Calculated properties

With r2SCAN meta-GGA, we obtain for SrCaMo2O8 in I-4m2 a ΔE(VB1–VB2) of 0.00 eV.
Calculations on Zr2NiIr in P21/m with r2SCAN meta-GGA yield a hyperbolic bandwidth of 0.00 eV and a mean ε2 over 800–2500 nm (interband only, no Drude term) of 41.